DFT results

Formula & Space group & Theory & Result \\
\hline
Ag$_{2}$Y$_{5}$ & #15 & r²SCAN & unit cell volume (28 atoms) 806.1 Å³; volume per atom 28.79 Å³ \\
aluminum tungstate (Al$_{2}$W$_{3}$O$_{12}$) & #60 & r²SCAN & unit cell volume (Z = 4) 1048 Å³ \\
AlN$_{6}$Sc$_{4}$Y & #8 & PBE & conventional cell volume (24 atoms) 279.3 Å³ \\
LaO$_{6}$S$_{2}$Tl & #15 & r²SCAN & conventional cell volume (40 atoms) 689.6 Å³ \\
AmK$_{5}$O$_{5}$ & #12 & r²SCAN & unit cell volume 416.0 Å³; number of formula units Z 2 \\
LiNb$_{2}$Rh$_{4}$Sb$_{3}$TeV & #111 & r²SCAN & cell volume 231.8 Å³; number of formula units Z 1; volume per atom 19.32 Å³ \\
CdCl$_{6}$PTl & #149 & MACE-MPA-0 (machine-learned potential) & unit cell volume (9 atoms) 278.2 Å³ \\
AsCaLi & #129 & MACE-MPA-0+D3(BJ) (machine-learned potential) & unit-cell volume (Z = 2) 119.5 Å³ \\
Cl$_{6}$NiV$_{2}$ & #12 & r2SCAN+U & volume of the conventional unit cell 401.9 Å³; number of formula units Z 2 \\
In4S5Se & C2 & LDA & conventional cell volume 438.9 Å³; number of atoms in the cell 20 \\
LaPd$_{4}$Zn & #65 & LDA & conventional cell volume 205.9 Å³; number of formula units Z 2 \\
Ga$_{2}$SSe & #10 & r2SCAN+D3(BJ) & volume of the unit cell 185.0 Å³; number of formula units Z 2; volume per atom 23.13 Å³ \\
In$_{4}$SSe$_{2}$Te & #8 & rVV10 & unit cell volume 503.4 Å³; number of formula units Z 2 \\
Ca$_{2}$Ni$_{5}$O$_{12}$ & #2 & r2SCAN+U+rVV10 & unit cell volume (Z = 1) 211.1 Å³ \\
zirconium silicate (ZrSiO$_{4}$) & #164 & r²SCAN & cell volume (Z = 2) 269.3 Å³; volume per atom 22.44 Å³ \\
MgO$_{2}$Zn & #123 & LDA & unit cell volume 37.59 Å³; number of atoms in the cell 4; volume per atom 9.398 Å³ \\